First-principles data

DFT (r2SCAN) predicts that GaPtMgCa (C2/m) has a G-modulus of 24.8 GPa, a tensile modulus of 65.4 GPa, a Poisson's ratio ν of 0.32, a mass per unit volume of 6.51 g/cc, a B of 56.2 GPa and an elastic anisotropy (universal index) of 2.0. SG4 predicts that cadmium replacing rhodium (Cd_Rh) in L10 RhV (substitution level 1/16) (remark: doubtful: it includes the strain energy of another functional's geometry) has a substitution energy E_sub of 1.55 eV. r2SCAN+rVV10 predicts that AgHgBr2Cl (P21/m) has a hole mass along the b-axis of 0.53 m_0 and an effective hole mass parallel to a of 1.6 m_0. DFT (r2SCAN) predicts that BiRe2O6 (C2/c) has a density of states at the Fermi level with spin-orbit coupling of 0.28 per eV per atom.